compound	space group	method	remark	mixing energy relative to Ag3AsS3 and Ag3PS3 in the R3c structure [meV atom⁻¹]
Ag6 As1 P1 S6	R3	DFT (PBEsol)	doubtful: the cell and its end members may not have kept one structure	-0.528